Cs2Ba3(P2O7)2 (P212121)
functional: BEEF-vdW
unit-cell volume: 1718 Å³
number of atoms in the cell: 92

orthorhombic PtCuAl4 (Cmmm)
functional: PET-OMat-S (machine-learned potential)
unit-cell volume (12 atoms): 204.6 Å³

hexagonal SnGe (P6_3mc)
functional: r2SCAN
unit-cell volume (4 atoms): 115.0 Å³
volume per atom: 28.74 Å³

tetragonal Na2TaBiO6 (P4/mmm)
functional: PBE
unit-cell volume: 136.1 Å³
number of formula units Z: 1
volume per atom: 13.61 Å³

orthorhombic hafnium orthosilicate (Cmmm)
functional: PBE
unit-cell volume: 124.3 Å³
number of atoms in the cell: 12
volume per atom: 10.35 Å³

orthorhombic PbBi7O8Cl8 (Pmm2)
functional: HSE06+D3
unit-cell volume: 871.2 Å³
number of formula units Z: 2
volume per atom: 18.15 Å³

tetragonal TlCu2S2 (I4/mmm)
functional: r2SCAN+rVV10
unit-cell volume (10 atoms): 187.4 Å³

tetragonal CaFe2Al3 (P4/mmm)
functional: MACE-MPA-0 (machine-learned potential)
unit-cell volume: 94.01 Å³
number of formula units Z: 1
volume per atom: 15.67 Å³